Simulation summary

DFT-PBE run on B2TaNbO8 [I-4m2] finished: unit cell volume = 217.8 Å³, number of formula units Z = 2
MACE-MPA-0+D3(BJ) (machine-learned potential) run on KBa2ReO6 [Fm-3m] finished: unit cell volume (Z = 4) = 649.3 Å³
PBEsol+D3 run on NaBrF2 [R-3m] finished: unit cell volume (hexagonal axes, 12 atoms) = 215.4 Å³
vdW-DF-cx run on PbGeSSe [R3m] finished: unit cell volume (hexagonal axes) = 294.5 Å³, number of atoms in the cell = 12
MACE-MPA-0 (machine-learned potential) run on Pb2SnZr3O9 [Cmmm] finished: unit cell volume = 445.8 Å³, number of formula units Z = 2
DFT (r2SCAN) run on LaIr2Al2 [I4/mmm] finished: unit cell volume = 189.1 Å³, number of atoms in the cell = 10
r2SCAN+rVV10 run on ordered Sn0.5Ge0.5Te [R3m] finished: unit cell volume (hexagonal axes, 12 atoms) = 354.5 Å³, volume per atom = 29.54 Å³
hybrid DFT (HSE06) run on Sr2SnGe2 [P2/m] finished: unit cell volume = 141.5 Å³, number of formula units Z = 1, volume per atom = 28.30 Å³
MACE-MPA-0 (machine-learned potential) run on Ge11Si [P3m1] finished: unit cell volume = 277.1 Å³, number of formula units Z = 1, volume per atom = 23.09 Å³
r2SCAN+U run on KNiF2 [P4/mmm] finished: unit cell volume (4 atoms) = 59.20 Å³
HISS run on ZrPtNi2Pd2 [Imm2] finished: unit cell volume = 171.2 Å³, number of formula units Z = 2
DFT-PBEsol run on Fe2As2O7 [C2/m] finished: unit cell volume = 262.5 Å³, number of formula units Z = 2, volume per atom = 11.93 Å³
hybrid DFT (HSE06) run on TlCa6La6Ga17O6S36 [P1] finished: unit cell volume (72 atoms) = 1602 Å³
DFT (r2SCAN) run on Na2PtSe2 [Cmc2_1] finished: unit cell volume = 450.8 Å³, number of atoms in the cell = 20
DFT (LDA) run on HgSb3 [Pm-3m] finished: unit cell volume (4 atoms) = 101.5 Å³
r2SCAN+rVV10 run on Li5AsSe4Br2 [Amm2] finished: unit cell volume (Z = 2) = 533.0 Å³
MACE-MPA-0 (machine-learned potential) run on NaTiIrSn [F-43m] finished: unit cell volume (Z = 4) = 270.9 Å³
PET-OMAD-S (machine-learned potential) run on TiSiC2 [P6_3mc] finished: unit cell volume = 93.04 Å³, number of formula units Z = 2, volume per atom = 11.63 Å³
DFT (r2SCAN) run on Cs4Au2PSb [Amm2] finished: unit cell volume = 624.6 Å³, number of formula units Z = 2
DFT (r2SCAN) run on Bi2WO6 [Pbcn] finished: unit cell volume = 504.7 Å³, number of atoms in the cell = 36, volume per atom = 14.02 Å³
DFT-PBEsol run on Fe4NiAl3 [Cmmm] finished: unit cell volume = 178.0 Å³, number of atoms in the cell = 16
hybrid DFT (HSE06) run on Sc2CoNi5B4 [Cmmm] finished: unit cell volume (24 atoms) = 244.7 Å³
DFT-PBEsol run on V2NiPt3Si6 [Fmm2] finished: unit cell volume (Z = 4) = 735.6 Å³
DFT (r2SCAN) run on Ir3PdAl4 [P4/mmm] finished: unit cell volume (Z = 1) = 108.9 Å³
DFT (r2SCAN) run on Sc3Al2N4 [P3m1] finished: unit cell volume = 106.8 Å³, number of atoms in the cell = 9
r2SCAN+SOC run on AgIn6Sn [P4/mmm] finished: unit cell volume (8 atoms) = 199.2 Å³
DFT (r2SCAN) run on LiHf24Si15 [Imm2] finished: unit cell volume (80 atoms) = 1438 Å³
r2SCAN+rVV10 run on NbRe5Te8 [P1] finished: unit cell volume (14 atoms) = 355.3 Å³
r2SCAN+rVV10 run on RbIrSe2 [P-3m1] finished: unit cell volume (4 atoms) = 96.08 Å³
r2SCAN+rVV10 run on KSr3Cd2Ga3Ge18 [R3] finished: unit cell volume (hexagonal axes, 162 atoms) = 3778 Å³
DFT (r2SCAN) run on CoPdZn2 [I4/mmm] finished: unit cell volume (Z = 2) = 106.0 Å³
DFT (r2SCAN) run on RbCu4Se4 [Cmmm] finished: unit cell volume (18 atoms) = 444.2 Å³